Computed values

## Cu2HgSnSe3S [Cm]
SOGGA results
volume of the unit cell (16 atoms): 368.2 Å³
volume per atom: 23.01 Å³

## Al2GaN3 [R3]
GGA-PBEsol results
volume of the unit cell (hexagonal axes, 36 atoms): 387.7 Å³

## indium metal [R-3m]
r²SCAN results
volume of the unit cell (hexagonal axes): 80.64 Å³
number of atoms in the cell: 3
volume per atom: 26.88 Å³

## AgSTl [P4/nmm]
GGA-PBEsol results
volume of the unit cell (6 atoms): 134.8 Å³

## BaO12Sn4Zn3 [Im-3]
r²SCAN results
volume of the unit cell: 473.2 Å³
number of formula units Z: 2

## C8H26Al2N4 [P-1]
r²SCAN+D4 results
remark: doubtful: the cell isn't fully relaxed
volume of the unit cell (40 atoms): 330.1 Å³
volume per atom: 8.253 Å³

## dilanthanum trisulfide [P-3m1]
PET-MAD-S 1.6 (machine-learned potential) results
volume of the unit cell: 135.2 Å³
number of formula units Z: 1

## Cu4S5Zn [P3m1]
r²SCAN results
volume of the unit cell: 174.2 Å³
number of formula units Z: 1

## SSn2Te [Pm]
LDA results
volume of the unit cell (4 atoms): 113.0 Å³

## AlInSb2 [P3m1]
LDA results
volume of the unit cell (4 atoms): 123.7 Å³
volume per atom: 30.93 Å³

## dibismuth triselenide [C2/m]
HSE06+D3 results
volume of the unit cell (20 atoms): 586.0 Å³

## AlN3ScY [C2/m]
GGA-PBEsol results
volume of the unit cell: 271.9 Å³
number of formula units Z: 4

## caesium nickel bromide [P63/mmc]
r²SCAN+rVV10 results
volume of the unit cell (Z = 2): 297.2 Å³

## ZrRuCoGa [F-43m]
optPBE-vdW results
volume of the unit cell: 238.4 Å³
number of atoms in the cell: 16
volume per atom: 14.90 Å³

## AlBBeTi2 [Amm2]
r²SCAN results
volume of the unit cell: 121.9 Å³
number of atoms in the cell: 10
volume per atom: 12.19 Å³

## ThOS [P4/nmm]
LDA results
volume of the unit cell: 101.9 Å³
number of formula units Z: 2
volume per atom: 16.99 Å³